Computed values

r2SCAN+rVV10 predicts that a Zr₅Ge₃(0001) [P6₃/mcm]/ThO₂(111) [Fm3̄m] junction (remark: this method failed a lab check: work of separation) has a work of separation of 1.36 J/m². r2SCAN+rVV10 predicts that Fm-3m HfN(100) on Im-3m Na(100) has a work of separation of 0.642 J/m², a shortest distance across of 2.60 Å and a contact potential of -0.551 eV. r2SCAN+rVV10 predicts that an AgAlSe₂(110) [I4̄2d]/La₂Si₂O₇(001) [P2₁/c] junction has a work of separation of 0.878 J/m², a shortest distance across of 1.78 Å and an interface dipole of 1.05 eV. r2SCAN+rVV10 predicts that a MnPt(110) [P4/mmm]/MgPd(110) [Pm3̄m] junction has a work of separation of 2.90 J/m², a shortest distance across of 2.56 Å and a contact potential of 0.53 eV. r2SCAN+rVV10 gives Im-3m Ta(110) on F-43m CdSe(110) (remark: this method failed a lab check: work of separation) a work of separation of 2.28 J/m². r2SCAN+rVV10 gives a NbN(101̄1) [P6̄m2]/Pd₂₀Te₇(011̄2) [R3̄] junction a work of separation of 3.33 J/m², a shortest distance across of 2.18 Å and a contact potential of -1.17 eV. r2SCAN+rVV10 predicts that a Cu₂ZnGeSe₄(101) [I4̄2m]/CdBr₂(0001) [P6₃mc] [4H polytype] junction has a work of separation of 0.18 J/m², a shortest distance across of 3.49 Å and an interface dipole of 0.00 eV. r2SCAN+rVV10 gives a FeRh(110) [Pm3̄m]/Cu(110) [Fm3̄m] junction, coincidence cell 4 a work of separation of 3.33 J/m², a shortest distance across of 2.38 Å and a contact potential of 0.430 eV. r2SCAN+rVV10 predicts that Fm-3m Ir(110) on P6222 NbSi2(10-10), fit 2 has a work of separation of 6.87 J/m², a shortest distance across of 2.41 Å and a contact potential of 0.222 eV. r2SCAN+rVV10 gives a Ca₂Sn(001) [Pnma]/InF₃(101̄4) [R3̄c] junction a work of separation of 2.71 J/m² and a shortest distance across of 2.19 Å. r2SCAN+rVV10 gives an In(101) [I4/mmm]/TiAl(110) [P4/mmm] junction, coincidence cell 3 a work of separation of 1.99 J/m², a shortest distance across of 2.85 Å and a contact potential of -0.176 eV. r2SCAN+rVV10 gives a Pt₆Si₅(001) [P2₁/m]/NaCl(110) [Fm3̄m] junction (remark: this method failed a lab check: work of separation) a work of separation of 0.518 J/m². r2SCAN+rVV10 gives a NiB(010) [Cmcm]/PtTe₂(0001) [P3̄m1] junction a work of separation of 1.08 J/m², a shortest distance across of 2.50 Å and a contact potential of 0.68 eV. r2SCAN+rVV10 gives Fm-3m Rh2P(110) on P-4m2 CdZnTe2(100) [zincblende (110)] (remark: this method failed a lab check: work of separation) a work of separation of 1.29 J/m². r2SCAN+rVV10 predicts that a KMgF₃(100) [Pm3̄m]/MoS₂(0001) [P6₃/mmc] junction has a work of separation of 0.36 J/m², a shortest distance across of 2.88 Å and an interface dipole of 0.29 eV. r2SCAN+rVV10 predicts that P42/mnm SnO2(100) on F-43m CuBr(110) has a work of separation of 0.48 J/m², a shortest distance across of 1.93 Å and an interface dipole of 1.03 eV. r2SCAN+rVV10 gives a BaTiO₃(112̄0) [R3m]/Bi₂MgO₆(110) [P4₂/mnm] junction a work of separation of 1.52 J/m², a shortest distance across of 2.10 Å and an interface dipole of -1.47 eV. r2SCAN+rVV10 predicts that a PrB₆(111) [Pm3̄m]/MoSe₂(0001) [P6₃/mmc] junction (remark: this method failed a lab check: work of separation) has a work of separation of 0.44 J/m². r2SCAN+rVV10 gives a Co(111) [Fm3̄m]/MgAu(110) [Pm3̄m] junction a work of separation of 2.77 J/m², a shortest distance across of 2.52 Å and a contact potential of 0.91 eV. r2SCAN+rVV10 gives Ru(0001) on PbF2(111) (fluorite structure) (remark: this method failed a lab check: a work of adhesion's change between two substrates) a work of separation of 0.90 J/m², a work of adhesion (at most twice the metal's surface energy) of 0.90 J/m² and a contact angle of 136 degrees. r2SCAN+rVV10 gives a LiTl(100) [Pm3̄m]/TiIr₃(100) [Pm3̄m] junction a work of separation of 3.12 J/m², a shortest distance across of 2.52 Å and a contact potential of -2.30 eV. r2SCAN+rVV10 gives a Re(0001) [P6₃/mmc]/CaAgAs(101̄0) [P6̄2m] junction (remark: this method failed a lab check: work of separation) a work of separation of 2.71 J/m². r2SCAN+rVV10 gives a TlF(201) [Pbcm]/BaTiO₃(110) [P4mm] junction a work of separation of 1.19 J/m², a shortest distance across of 2.08 Å and an interface dipole of -0.80 eV. r2SCAN+rVV10 gives an Ag(110) [Fm3̄m]/Bi₁₂SiO₂₀(110) [I23] junction (remark: this method failed a lab check: work of separation) a work of separation of 0.702 J/m².